BaMg2PtZn in I4mm, tetragonal
functional: DFT-r2SCAN
remark: metallic, and in good metals electrons carry most of the heat
bulk/shear modulus ratio: 2.43
longitudinal wave velocity: 3.41 km/s
transverse speed of sound: 1.76 km/s
average sound velocity: 1.97 km/s
Debye characteristic temperature: 203 K
lower limit of lattice thermal conductivity: 0.46 W/m·K

BaGd2O4 in Pnma
functional: DFT-r2SCAN
bulk/shear modulus ratio: 2.03
longitudinal wave velocity: 5.05 km/s
transverse speed of sound: 2.75 km/s
average sound velocity: 3.07 km/s
Debye characteristic temperature: 362 K
lower limit of lattice thermal conductivity: 0.92 W/m·K